Calculated properties

formula, space group, theory, result
Mg5ZnSe2Te4, "P3m1, #156", PBEsol+U, unit cell volume (Z = 1) 358.0 Å³; volume per atom 29.83 Å³
ZrPd2PtSi4, Pm, DFT-PBEsol, unit cell volume 122.6 Å³; number of atoms in the cell 8
Au2Al2SeS3, Pm, HSE06+D3, unit cell volume 188.6 Å³; number of formula units Z 1; volume per atom 23.57 Å³
Lu2TiO5, Cmcm, DFT (r2SCAN), unit cell volume 443.6 Å³; number of formula units Z 4